Computed values

We ran DFT-r2SCAN on FeNiRh4Al2 in P4/mmm, tetragonal and found that its energy above the ground-state hull is 0.0 meV/atom, its cohesive energy (E_coh) is 5.44 eV atom⁻¹ and its ρ is 9.20 g cm⁻³. We ran r²SCAN+U on SrMn3O(PO4)3 in P21/m, monoclinic and found that its energy above the ground-state hull is 5 meV/atom and its ρ is 3.83 g cm⁻³. When C2H16N4O18P2U2 in P-1, triclinic is calculated with r²SCAN+rVV10, the energy above the ground-state hull is 290 meV/atom, the cohesive energy (E_coh) is 4.52 eV atom⁻¹, the ρ is 3.43 g cm⁻³ and the ΔE_f with SOC is -1.289 eV atom⁻¹. We ran r²SCAN+rVV10 on RbPbIrCl6 in P-31c, trigonal and found that its energy above the ground-state hull is 75 meV/atom, its cohesive energy (E_coh) is 3.44 eV atom⁻¹, its ρ is 4.21 g cm⁻³ and its ΔE_f with SOC is -1.261 eV atom⁻¹. When Ra2CuWO6 in I4/mmm is calculated with r²SCAN+U, the energy above the ground-state hull is 21 meV/atom and the ρ is 9.29 g cm⁻³. We ran r²SCAN+rVV10 on Cs2LiInBr6 in R-3m, rhombohedral and found that its energy above the ground-state hull is 6 meV/atom, its cohesive energy (E_coh) is 3.11 eV atom⁻¹ and its ρ is 4.50 g cm⁻³. When Rb2PdWS4 in Fddd, orthorhombic is calculated with r²SCAN+rVV10, the energy above the ground-state hull is 15 meV/atom, the cohesive energy (E_coh) is 4.36 eV atom⁻¹, the ρ is 4.52 g cm⁻³ and the ΔE_f with SOC is -1.003 eV atom⁻¹. We ran DFT-r2SCAN on RbCdPdF6 in Imma, orthorhombic and found that its energy above the ground-state hull is 48 meV/atom, its cohesive energy (E_coh) is 3.43 eV atom⁻¹ and its ρ is 4.82 g cm⁻³. We ran DFT-r2SCAN on LiMnNpO6 in P42nm, tetragonal and found that its energy above the ground-state hull is 99 meV/atom, its cohesive energy (E_coh) is 5.23 eV atom⁻¹, its ρ is 6.68 g cm⁻³ and its ΔE_f with SOC is -2.365 eV atom⁻¹. We ran r²SCAN+rVV10 on C13H19NO4S in P21, monoclinic and found that its energy above the ground-state hull is 197 meV/atom, its cohesive energy (E_coh) is 4.57 eV atom⁻¹ and its ρ is 1.53 g cm⁻³. We ran r²SCAN+rVV10 on K2LiNbS4 in P-1, triclinic and found that its energy above the ground-state hull is 3 meV/atom, its cohesive energy (E_coh) is 4.24 eV atom⁻¹ and its ρ is 2.44 g cm⁻³. We ran DFT-r2SCAN on Ba3Rh(BO3)3 in R-3, rhombohedral and found that its energy above the ground-state hull is 0.0 meV/atom, its cohesive energy (E_coh) is 6.14 eV atom⁻¹ and its ρ is 5.42 g cm⁻³.